First-principles data

[r2SCAN+rVV10] BiSb2 (space group P-3m1, #164): cell volume = 388.4 Å³, number of formula units Z = 4
[DFT (LDA)] In2S2Se (space group P-3m1, #164): cell volume (Z = 1) = 128.5 Å³, volume per atom = 25.70 Å³
[PET-OMAD-S (machine-learned potential)] TaSiC2 (space group R3m): cell volume (hexagonal axes, Z = 3) = 146.3 Å³
[DFT-HSE06] Mg5S2SeTe2 (space group R3m, #160): cell volume (hexagonal axes) = 826.1 Å³, number of formula units Z = 3
[DFT (LDA)] CdMg3ZnS2Te3 (space group Cm, #8): cell volume (20 atoms) = 541.3 Å³, volume per atom = 27.06 Å³
[r2SCAN+SOC] body-centered cubic tungsten: cell volume = 31.85 Å³, number of atoms in the cell = 2
[DFT (LDA)] 3R-MoS2 (space group R3m): cell volume (hexagonal axes, 9 atoms) = 151.8 Å³
[PET-OMat-S (machine-learned potential)] Sc2Co3Ir3B4 (space group Cmmm): cell volume = 283.5 Å³, number of atoms in the cell = 24
[DFT-PBE] TeSe5 (space group P1, #1) (remark: doubtful: it relaxed to a cell whose proportions differ from the given one's by over 8%): cell volume = 181.1 Å³, number of atoms in the cell = 6
[r2SCAN+rVV10] In5S2Cl (space group I4/mcm, #140): cell volume = 818.2 Å³, number of formula units Z = 4
[DFT-r2SCAN] Fe3Rh4Ir2 (space group C2/m, #12): cell volume (Z = 2) = 241.7 Å³
[DFT-r2SCAN] HfCoNiZn (space group F-43m, #216): cell volume = 217.9 Å³, number of formula units Z = 4, volume per atom = 13.62 Å³
[DFT-PBEsol] ZrInSn2 (space group P4/mmm): cell volume = 91.44 Å³, number of formula units Z = 1, volume per atom = 22.86 Å³
[revPBE+D3(BJ)] PbSiAs2 (space group R3m): cell volume (hexagonal axes, 12 atoms) = 327.8 Å³
[DFT-r2SCAN] Cr3Si-type V3Ni: cell volume = 99.92 Å³, number of formula units Z = 2
[PET-OMat-S+D3(BJ) (machine-learned potential)] Bi4Te4SeS (space group P2/m): cell volume = 311.3 Å³, number of formula units Z = 1
[DFT-PBEsol] RuW2NbO8 (space group Cmmm, #65): cell volume = 264.4 Å³, number of formula units Z = 2, volume per atom = 11.02 Å³
[r2SCAN+rVV10] C14H20N2O (space group P-1, #2): cell volume (74 atoms) = 564.6 Å³
[AM05] NbMoAs2 (space group Imm2): cell volume (8 atoms) = 131.0 Å³
[DFT-r2SCAN] Ca6Pb2N (space group Fm-3m, #225): cell volume (36 atoms) = 988.2 Å³, volume per atom = 27.45 Å³
[DFT-r2SCAN] Zr4TlC3 (space group P63/mmc): cell volume = 253.1 Å³, number of formula units Z = 2
[DFT-PBEsol] PtCuAl2 (space group P2/m): cell volume (4 atoms) = 56.01 Å³
[rev-vdW-DF2] SnO (space group Pmn21): cell volume (4 atoms) = 76.14 Å³
[DFT-r2SCAN] BaAl2Sn2 (space group Pnma, #62): cell volume (20 atoms) = 581.8 Å³, volume per atom = 29.09 Å³
[MEAM (force field)] Fe4CoNi2 (space group R-3m, #166): cell volume (hexagonal axes) = 243.8 Å³, number of atoms in the cell = 21
[DFT-r2SCAN] HfZr3Ir4Ni4 (space group Cm, #8): cell volume = 379.0 Å³, number of formula units Z = 2
[SevenNet-l3i5 (machine-learned potential)] ZrSi3O8 (space group P2/m, #10): cell volume (12 atoms) = 110.9 Å³
[PET-OMat-S+D3(BJ) (machine-learned potential)] VOBr3 (space group Aem2, #39): cell volume (Z = 4) = 632.6 Å³
[DFT-r2SCAN] CsCu4Se3 (space group P4/mmm, #123): cell volume = 168.9 Å³, number of atoms in the cell = 8, volume per atom = 21.11 Å³
[DFT (LDA)] 4H-germanium (space group P63/mmc, #194): cell volume (8 atoms) = 180.9 Å³, volume per atom = 22.61 Å³
[DFT-r2SCAN] SiC (silicon carbide) (space group Pnma, #62): cell volume = 419.6 Å³, number of atoms in the cell = 40
[DFT-r2SCAN] YRuSbO (space group P4/nmm, #129): cell volume = 146.7 Å³, number of atoms in the cell = 8